Task: estimate the r2SCAN meta-GGA result for BiIn6Sn (space group P4/mmm).
Answer: plasma frequency 7.84 eV, rms Fermi velocity 11.8 ×10⁵ m/s, resistivity times mean free path 10.1 ×10⁻¹⁶ Ω m², lowest plasma frequency 7.71 eV, highest plasma frequency 8.10 eV and resistivity times mean free path along best axis 10.0 ×10⁻¹⁶ Ω m²

Task: estimate the r2SCAN meta-GGA result for Ca4Cu3Ge (space group Pmm2).
Answer: plasma frequency 3.23 eV, rms Fermi velocity 4.40 ×10⁵ m/s, resistivity times mean free path 22.8 ×10⁻¹⁶ Ω m², lowest plasma frequency 2.06 eV, highest plasma frequency 3.93 eV and resistivity times mean free path along best axis 16.2 ×10⁻¹⁶ Ω m²

Q: What does r2SCAN meta-GGA give for PdPt5V2 (space group Pbam)?
A: The plasma frequency is 3.91 eV, the rms Fermi velocity is 3.10 ×10⁵ m/s, the resistivity times mean free path is 11.5 ×10⁻¹⁶ Ω m², the lowest plasma frequency is 3.78 eV, the highest plasma frequency is 3.97 eV and the resistivity times mean free path along best axis is 10.9 ×10⁻¹⁶ Ω m².

Task: estimate the r2SCAN+rVV10 result for Ge2NSSr6 (space group P21/c).
Answer: plasma frequency 1.08 eV, rms Fermi velocity 1.55 ×10⁵ m/s, resistivity times mean free path 69.9 ×10⁻¹⁶ Ω m², lowest plasma frequency 0.68 eV, highest plasma frequency 1.28 eV and resistivity times mean free path along best axis 50.6 ×10⁻¹⁶ Ω m²